First-principles data

crystal	space group	lab value	method	remark	Pugh ratio (K/G)	longitudinal wave velocity [km s⁻¹]	transverse elastic wave velocity v$_{t}$ [km s⁻¹]	average sound speed v$_{avg}$ [km s⁻¹]	θ$_{D}$ [K]	theoretical minimum κ$_{L}$ [W/mK]
cubic CrSbSe	P2$_{1}$3	-	DFT (r2SCAN)	-	1.50	4.70	2.79	3.09	329	0.73
BaYCrO4	Pnma	-	r2SCAN+U	-	1.81	6.43	3.63	4.04	504	1.3
monoclinic KSe$_{3}$	C2	-	r2SCAN+rVV10	-	2.51	2.39	1.22	1.36	130	0.28
SrCaMg2Si2	P-3m1	-	DFT (r2SCAN)	metallic, and in good metals electrons carry most of the heat	1.32	5.87	3.60	3.98	408	0.86
Ba3Zn4	Cmcm	-	DFT (r2SCAN)	metallic, and in good metals electrons carry most of the heat	3.08	2.44	1.16	1.31	124	0.27
monoclinic Gd$_{2}$AlGe$_{6}$	C2/m	-	DFT (r2SCAN)	metallic, and in good metals electrons carry most of the heat	1.79	4.48	2.53	2.82	307	0.71
Ba2Zr6BCl17	I4/m	-	r2SCAN+rVV10	-	1.45	3.63	2.17	2.40	246	0.52
ZrTa2Ga	Cmcm	-	DFT (r2SCAN)	metallic, and in good metals electrons carry most of the heat	2.64	4.44	2.23	2.50	280	0.70
monoclinic HgZn$_{2}$Te$_{3}$	Cc	-	r2SCAN+rVV10	-	2.39	3.41	1.77	1.98	190	0.40
tetragonal Y$_{5}$SnSe$_{4}$	I4/m	-	r2SCAN+rVV10	metallic, and in good metals electrons carry most of the heat	1.78	4.83	2.73	3.04	310	0.67
orthorhombic Zr$_{2}$Ni$_{2}$Zn	Immm	-	DFT (r2SCAN)	metallic, and in good metals electrons carry most of the heat	2.81	5.32	2.61	2.93	348	0.93
melilite-type Ho$_{2}$Be$_{2}$SiO$_{7}$	-	-	DFT (r2SCAN)	-	1.79	6.90	3.90	4.34	593	1.7
trigonal Se	P3$_{2}$21	Se (amorphous): longitudinal speed of sound 1.83 km/s, transverse speed of sound 0.96 km/s (290 K); Se (hexagonal, P3121): Debye temperature 151.7 K (calorimetric)	r2SCAN+rVV10	-	1.95	2.47	1.36	1.52	148	0.31
monoclinic Sc$_{2}$HfZr$_{6}$	C2/m	-	DFT (r2SCAN)	metallic, and in good metals electrons carry most of the heat	2.00	4.70	2.57	2.87	298	0.67
orthorhombic Ca$_{2}$Zn$_{5}$Ga	Cmcm	-	DFT (r2SCAN)	metallic, and in good metals electrons carry most of the heat	1.95	4.41	2.43	2.71	300	0.71
monoclinic K$_{2}$B$_{12}$F$_{12}$	C2/c	-	DFT (r2SCAN)	-	1.86	3.57	2.00	2.22	283	0.77
La2Zn6Ga3	P-62m	-	DFT (r2SCAN)	metallic, and in good metals electrons carry most of the heat	2.20	4.18	2.23	2.49	275	0.66
rhombohedral SrTa$_{2}$O$_{3}$(PO$_{4}$)$_{2}$	R$\bar{3}$m	-	DFT (r2SCAN)	-	1.61	5.81	3.39	3.76	465	1.2
orthorhombic ScZrP	Pnma	-	DFT (r2SCAN)	metallic, and in good metals electrons carry most of the heat	1.80	6.47	3.66	4.07	460	1.1
monoclinic GaAlO3	C2/m	-	DFT (r2SCAN)	-	2.03	8.10	4.42	4.93	685	2.1
YFeCuSi2	I-4m2	-	DFT (r2SCAN)	metallic, and in good metals electrons carry most of the heat	1.53	6.38	3.77	4.18	498	1.2
tetragonal CaTaPd$_{6}$	P4/mmm	-	DFT (r2SCAN)	metallic, and in good metals electrons carry most of the heat	2.10	4.69	2.53	2.83	333	0.85
cubic NdS	Fm$\bar{3}$m	-	DFT (r2SCAN)	metallic, and in good metals electrons carry most of the heat	2.25	4.90	2.59	2.90	300	0.68
orthorhombic CuInZrSe$_{3}$	Cmcm	-	DFT (r2SCAN)	-	1.82	3.32	1.87	2.08	216	0.48